r2SCAN meta-GGA run on NiTi6N4 (Cmcm) finished: electronic DOS at the Fermi energy = 0.47 per eV per atom
r2SCAN meta-GGA run on Y2Cu3Zn5 (P-4m2) finished: spectral width of the hyperbolic regime = 0.00 eV, mean ε2 over 800–2500 nm (interband only, no Drude term) = 44
r2SCAN shifted to the HSE06 gap run on ZrTiRh2Bi2 (Pm) finished: calculated onset energy in excess of the band gap Eg = 0.43 eV, E_onset (direct absorption, α = 10/μm) = 1.86 eV, linear absorption coefficient (direct transitions, 589 nm) = 24 per μm, theoretical maximum power conversion efficiency of a 0.5 μm thick solar cell from direct absorption = 21.2 %
r2SCAN with hybrid band edges run on amorphous Hf0.9Si0.1O2 on Si(001) (remark: a learned potential made the glass; this method failed its lab check) finished: valence band offset (hole barrier) = 3.48 eV, Ec(Hf0.9Si0.1O2) − Ev(Si) = 2.81 eV
r2SCAN meta-GGA run on Ba2GeTe2Se2 (P21/m), (011) surface (remark: on (011), next to Te) finished: r2SCAN energy of CH4 fragments coadsorbed on neighboring sites = 1.90 eV
r2SCAN+rVV10 with HSE06 band edges run on CdZnSe2 (Pmn21), cadmium on the zinc site (Cd_Zn), in the growth that favours it most finished: formation energy with the Fermi level at midgap = 0.01 eV
DFT-LDA run on stannite Cu2CdSiTe4 finished: frequency of the lowest Γ-point optical mode (negative values denote imaginary frequencies) = 39.94 cm⁻¹
r2SCANh run on Ni2Cr3Te6 (P-31m) (remark: the magnetic order is undecided) finished: net magnetization = 0.00 μB/atom
r2SCAN+U run on V0.75Ge0.25O2 (Pmma), random alloy finished: mean nearest-neighbour V–O distance = 1.93 Å, mean nearest-neighbour Ge–O distance = 1.90 Å
r2SCAN meta-GGA run on Zr7Co2Pt2 (Imm2) finished: reflectance at a wavelength of 450 nm = 53 %, reflectance at a wavelength of 550 nm = 55 %, reflectance at a wavelength of 633 nm = 58 %, reflectance at a wavelength of 650 nm = 59 %
HSE06 hybrid DFT run on hexagonal La2O3 (P-3m1), strontium–vacancy complex (Sr_La–V_La) finished: pairing energy for EF at midgap (positive means attraction) = -0.32 eV, pairing energy for EF at the CBM (positive means attraction) = -0.32 eV
r2SCAN meta-GGA run on Al4GeO8 (P42/nnm) finished: shear modulus G = 130 GPa, modulus of elasticity in tension = 322 GPa
r2SCAN meta-GGA run on YCo2Si2 (I4/mmm) finished: c-axis resistivity–mean free path product = 10.91 10⁻¹⁶ Ω m²
r2SCAN meta-GGA run on NiCoTe6 (R-3) finished: B0 = 69 GPa
r2SCAN+SOC run on Sb2O(SO4)(TeO3) (P-1), negative charge carriers (e⁻) finished: Seebeck coefficient at 600 K and a carrier concentration of 1e+18 cm⁻³ = -724 μV/K, Seebeck coefficient at 600 K and a carrier concentration of 1e+19 cm⁻³ = -526 μV/K, Seebeck coefficient at 600 K and a carrier concentration of 1e+20 cm⁻³ = -328 μV/K, Seebeck coefficient at 600 K and a carrier concentration of 1e+21 cm⁻³ = -133 μV/K
HSE06+SOC run on iridarsenite (IrAs2) finished: thermoelectric power of the undoped crystal at 600 K with density-of-states scattering = 801 μV/K, thermoelectric power of the undoped crystal at 900 K with density-of-states scattering = 499 μV/K
r2SCAN meta-GGA run on K5Tl3O (Cmcm) finished: formation energy relative to the convex hull = 0.0 meV per atom, E_coh = 2.00 eV per atom, calculated density = 4.52 g/cm3, SOC-corrected formation energy = -0.545 eV per atom
DFT-LDA run on HfPdCuSi2 (I-4m2), (100) surface, 5.6 Å film finished: work function φ = 4.66 eV
r2SCAN+rVV10 run on TlBa5I4 (I4/m) finished: DOS(EF) (with SOC) = 0.35 per eV per atom
r2SCAN meta-GGA run on Sr2Ni3CuGe4 (P-4m2) finished: free-carrier plasma energy without interband screening = 4.73 eV, minimum unscreened ħω_p over polarizations = 3.62 eV, lowest-energy plasmon = 14.65 eV, LSPR quality factor −ε′/ε″ (λ = 633 nm) = 0.75, total solar absorptance of an opaque surface = 37 %, luminous transmittance of a 10 nm thick film = 45 %
r2SCAN+rVV10 run on MgSnAsP (I212121) finished: shear modulus G = 26.7 GPa, modulus of elasticity in tension = 69.6 GPa, lateral contraction ratio ν = 0.30, calculated density = 3.97 g/cm3, bulk modulus B = 59.3 GPa, universal anisotropy = 0.81
r2SCAN meta-GGA run on LaMgPt2Ga2 (P-3m1) finished: EFG Vzz (La) = -8.51 ×10²¹ V/m², EFG asymmetry parameter η at the La site = 0.00, La NQCC (absolute value) = 42.4 MHz, max. NQR freq. (La) = 9.08 MHz, EFG Vzz (Mg) = 0.46 ×10²¹ V/m², EFG asymmetry parameter η at the Mg site = 0.00
r2SCAN+rVV10 run on GaPCl (R-3m) finished: energy separation between the two highest valence bands = 0.00 eV
DFT (PBEsol) run on Na2Pt (Fm-3m) finished: average volume per atom = 25.3 Å³ per atom